{"formula": "VRh2Pd2", "sg": "Cmcm", "xc": "r2SCAN meta-GGA", "net magnetization [Bohr magnetons per atom]": 0.0}
{"formula": "AuCs4Sb", "sg": "I4_1/amd, No. 141", "xc": "DFT (PBE)", "crystallographic density Dx [g/cm^3]": 3.91, "energy above the convex hull of competing phases [meV per atom]": -8, "atomisation energy per atom [eV per atom]": 1.80}
{"formula": "fluorite-type AuIn2", "case": "+1% uniaxial strain along [001]", "xc": "PBE+D3(BJ)", "density of states within about 0.2 eV of the Fermi energy [states/eV per atom]": 0.348, "⟨vF⟩ [10⁵ m/s]": 11.42, "strain energy Es [meV per atom]": 0.181, "uniaxial stress (tension positive) [GPa]": 0.407}
{"formula": "Ag2BaO2", "sg": "P-3m1, No. 164", "xc": "r²SCAN+rVV10", "ΔEf [eV per atom]": -1.0}
{"formula": "AlRu2Ti", "sg": "P4/mmm, No. 123", "xc": "MACE-MPA-0 (machine-learned potential)", "ΔEf [eV per atom]": -0.8}
{"formula": "Ba4Bi2S", "sg": "P2_1/c, No. 14", "xc": "DFT (PBE)", "crystallographic density Dx [g/cm^3]": 5.24, "atomisation energy per atom [eV per atom]": 3.48}
{"formula": "ReO3-type CaF6Hf", "xc": "r2SCAN meta-GGA", "remark": "without LO-TO splitting", "top zone-centre optical mode [cm-1]": 641}
{"formula": "RhTeCl", "sg": "P63mc", "xc": "r²SCAN+D4", "crystallographic density Dx [g/cm^3]": 6.30}
{"formula": "NaLuS2 (sodium lutetium sulfide)", "sg": "C2/m, No. 12", "xc": "HSE06@PBE", "computed energy band gap [eV]": 3.3}
{"formula": "EuGaSi", "sg": "P-6m2, No. 187", "xc": "r2SCAN meta-GGA", "crystallographic density Dx [g/cm^3]": 6.26, "atomisation energy per atom [eV per atom]": 3.87, "density of states at the Fermi energy [per eV per atom]": 0.50}
{"formula": "P2Sr2Zn", "sg": "Ibam, No. 72", "xc": "r2SCAN meta-GGA", "crystallographic density Dx [g/cm^3]": 4.01, "energy above the convex hull of competing phases [meV per atom]": -58, "atomisation energy per atom [eV per atom]": 3.48}
{"formula": "BaCu4KO4", "sg": "I-4m2, No. 119", "xc": "DFT (PBEsol)", "crystallographic density Dx [g/cm^3]": 5.13, "density of states at the Fermi energy [per eV per atom]": 0.71}
{"formula": "CsMoRbSe4", "sg": "Pnma, No. 62", "xc": "r²SCAN+rVV10", "net magnetization [Bohr magnetons per atom]": 0.0}
{"formula": "WCu2Pt", "sg": "P4/mmm", "case": "on the lattice of WMo2Pt", "xc": "PW91", "density of states within about 0.2 eV of the Fermi energy [states/eV per atom]": 1.473, "⟨vF⟩ [10⁵ m/s]": 2.393}
{"formula": "C16 Zr2Ni", "sg": "I4/mcm", "xc": "DFT (PBEsol)", "resistivity ρ at 300 K [micro-ohm cm]": 68}
{"formula": "Au5Sn", "sg": "R32, No. 155", "case": "+1.6% uniaxial strain along [0001]", "xc": "DFT (PBEsol)", "remark": "doubtful", "strain energy Es [meV per atom]": 1.627}
{"formula": "TlMnF4·H2O", "sg": "C2/c", "lab value": "TlMnF4(H2O) (phase not stated): ordered moment = 3.39 μB (powder, for Mn, neutron diffraction)", "xc": "r²SCAN+U", "maximum local moment m_max [μ_B]": 3.28, "Js [T]": 0.00, "energy of the lowest non-ferromagnetic order relative to the ferromagnetic state [meV per magnetic atom]": -3}
{"formula": "Na2SiTe4Zn", "sg": "P4/nbm, No. 125", "xc": "HSEsol", "ΔEf [eV per atom]": -0.6}
{"formula": "Pd2ReTa2", "sg": "I4/mmm, No. 139", "xc": "r2SCAN meta-GGA", "net magnetization [Bohr magnetons per atom]": 0.0}
{"formula": "PbFCl-type CaHCl", "sg": "P4/nmm", "xc": "r²SCAN+rVV10", "computed energy band gap [eV]": 4.2}
{"formula": "NTaV", "sg": "P3m1, No. 156", "xc": "r2SCAN meta-GGA", "volume per atom [A^3/atom]": 12}
{"formula": "CGeSi2", "sg": "Pmn2_1, No. 31", "xc": "r2SCAN meta-GGA", "computed energy band gap [eV]": 0.0}
{"formula": "AgMo", "sg": "P4/nmm, No. 129", "xc": "DFT-LDA", "density of states within about 0.2 eV of the Fermi energy [states/eV per atom]": 0.754, "⟨vF⟩ [10⁵ m/s]": 4.063}
{"formula": "LiO3 (lithium ozonide)", "sg": "Fdd2, No. 43", "xc": "r2SCAN meta-GGA", "remark": "the magnetic order is undecided", "net magnetization [Bohr magnetons per atom]": 0.0}